Computed values

At the PBE level, L10 MnNi [P4/mmm] shows a magnetic moment of 0.00 μB/atom.

At the r²SCAN+rVV10 level, lithium molybdenum oxide (Li4MoO5) [Cc] shows a magnetic moment of 0.00 μB/atom.

At the r2SCAN level, AgCuSe2 [P-4m2] shows a magnetic moment of 0.00 μB/atom.

At the r2SCAN level, rubidium sodium lead oxide (RbNaPb2O3) [R32] shows a magnetic moment of 0.00 μB/atom.

According to r2SCAN, Ba2BN2H3 [P3m1] has a magnetic moment of 0.00 μB/atom.

At the r²SCAN+rVV10 level, ordered KI0.75Br0.25 [Pm-3m] shows a magnetic moment of 0.00 μB/atom.

At the r²SCAN+rVV10 level, Cs2LaIO6 [R-3m] shows a magnetic moment of 0.00 μB/atom.

At the r²SCAN+rVV10 level, sulfuryl chloride [Fdd2] shows a magnetic moment of 0.00 μB/atom.

At the PBE level, CsCaGeSe3 [P-31m] shows a magnetic moment of 0.00 μB/atom.

According to r2SCAN, PuF4 [Fmm2] has a magnetic moment of 0.80 μB/atom.

At the PBEsol level, Sr2Rh3Pd [R-3m] shows a magnetic moment of 0.00 μB/atom.

At the r²SCANh level, KZn4AsP2 [P4/mmm] shows a magnetic moment of 0.00 μB/atom.